First-principles data

According to r2SCAN meta-GGA, the (2-1-12) GaSiO3 surface (P-31m) has a surface energy of 1.30 J/m².
At the HSE06 + spin-orbit coupling level, conduction electrons in In2GeTe4 (I-4) shows a Seebeck coefficient at 600 K (doping 1e+18 per cm³) of -671 μV/K, a Seebeck coefficient at 600 K (doping 1e+19 per cm³) of -473 μV/K, a Seebeck coefficient at 600 K (doping 1e+20 per cm³) of -280 μV/K and a Seebeck coefficient at 600 K (doping 1e+21 per cm³) of -112 μV/K.